Computed values

crystal & symmetry & theory & remark & result \\
\hline
Ti3Mo3Si5 & Cm & PET-OMat-S (machine-learned potential) & doubtful: it relaxed to a cell whose proportions differ from the given one's by over 8% & volume of the unit cell 363.8 Å³; number of atoms in the cell 22 \\
monoclinic In$_3$GaAl$_2$Sb$_6$ & #6 & PET-MAD-S 1.6 (machine-learned potential) & - & unit cell volume 384.5 Å³; number of atoms in the cell 12 \\
orthorhombic LiAuS & #63 & HSE & - & conventional cell volume (Z = 4) 272.9 Å³ \\
tetragonal Rb$_3$AuI$_2$ & #139 & rev-vdW-DF2 & - & volume of the conventional unit cell (Z = 2) 573.6 Å³ \\
cubic ordered Mg$_{0.25}$Zn$_{0.75}$Se & #215 & r²SCAN & - & unit cell volume 189.0 Å³; number of atoms in the cell 8 \\
orthorhombic K$_2$CoPt$_2$S$_4$ & #69 & HSE & - & volume of the conventional unit cell 857.5 Å³; number of formula units Z 4 \\
rhombohedral Ba$_2$Pt$_6$InAl & #166 & r²SCAN & - & unit cell volume (hexagonal axes) 691.2 Å³; number of formula units Z 3 \\
C10H12As2O4 & P-1 & HSE06+D3(BJ) & - & cell volume 304.0 Å³; number of formula units Z 1 \\
trigonal IrNi$_4$Ag & #156 & r²SCAN & - & unit cell volume (Z = 1) 75.71 Å³ \\
trigonal AlTi$_6$O$_3$ & #164 & r²SCAN & - & volume of the conventional unit cell (Z = 1) 125.0 Å³; volume per atom 12.50 Å³ \\
stannite Cu$_2$HgSiTe$_4$ & - & r²SCAN & - & unit cell volume (Z = 2) 448.2 Å³ \\
monoclinic Pb$_2$Fe$_3$O$_8$ & #12 & r²SCAN & - & cell volume V (Z = 2) 321.6 Å³ \\
hexagonal CaZnGe & #189 & GGA-PBEsol & - & volume of the unit cell (Z = 3) 178.1 Å³; volume per atom 19.79 Å³ \\
tetragonal LaSbAs$_2$O$_8$ & #82 & BEEF-vdW & - & unit cell volume (Z = 2) 318.1 Å³ \\
monoclinic ordered AgBTe$_{1.5}$S$_{0.5}$ & #5 & HSE & - & cell volume (16 atoms) 349.8 Å³ \\
TlSiP & R3m & r²SCAN & - & volume of the conventional unit cell (hexagonal axes) 443.3 Å³; number of formula units Z 6 \\